orthorhombic digallium triselenide
functional: GGA-PBEsol
unit cell volume (Z = 2): 244.3 Å³
volume per atom: 24.43 Å³

tungsten molybdenum nitride WMo₂N₃ [No. 187]
functional: r²SCAN
volume of the unit cell (Z = 2): 120.5 Å³

Ba2InO3Cl [P4/nmm]
functional: SCAN+rVV10
volume of the conventional unit cell: 266.1 Å³
number of formula units Z: 2

Ruddlesden–Popper cesium tetrachlorocadmate [No. 139]
functional: PBE+D3(BJ)
unit-cell volume: 471.0 Å³
number of formula units Z: 2